DFT results

DFT (PBE) gives Ga$_{3}$PAs$_{2}$ (11$\bar{2}$0) (P3m1) (3.9 Å thin film) a surface energy of 0.47 J m⁻².
DFT (r2SCAN) gives ordered ZnTe$_{0.0625}$S$_{0.9375}$ (110) (I$\bar{4}$3m) a surface energy of 0.49 J m⁻².
r²SCAN+rVV10 predicts that a (001) slab of Lu$_{2}$Ir$_{2}$Bi intermetallic (I4/mmm) has a surface energy of 0.91 J m⁻².
DFT (r2SCAN) gives a (100) slab of Y$_{2}$Ag intermetallic (Pnma) a surface energy of 1.21 J m⁻².
DFT (r2SCAN) gives a (10$\bar{1}$1) slab of platinum telluride (Pt$_{3}$Te$_{2}$) (R32) a surface energy of 0.61 J m⁻².
DFT (PBE) predicts that ordered Hf$_{0.5}$Ti$_{0.5}$N (110) (P4/mmm) (10.9 Å thin film) (remark: doubtful: it includes the strain energy of another functional's geometry) has a surface energy of 1.22 J m⁻².
DFT (PBEsol) predicts that hexagonal Ce$_{2}$O$_{3}$ (0001) (5.9 Å thin film) has a surface energy of 0.81 J m⁻².
DFT (r2SCAN) predicts that the (0001) surface of CsTh2ZrAs4 (R-3m) has a surface energy of 0.41 J m⁻².
DFT (PBE) predicts that the (010) surface of Ti2CoPtSi2 (P21/m) (7.4 Å film) (remark: doubtful: it includes the strain energy of another functional's geometry) has a surface energy of 2.56 J m⁻².
DFT (r2SCAN) gives a (101) slab of palladium gallium phosphide (Pd$_{5}$GaP) (P4/mmm) a surface energy of 1.47 J m⁻².
DFT (LDA) predicts that zinc-blende CdS (110) (F$\bar{4}$3m) (18.8 Å thin film) (remark: doubtful: it includes the strain energy of another functional's geometry) has a surface energy of 0.51 J m⁻².
PET-MAD-S 1.6 (machine-learned potential) predicts that a (10$\bar{1}$0) slab of gallium selenide (GaSe) (P6$_{3}$/mmc) (13.3 Å thin film) has a surface energy of 0.26 J m⁻².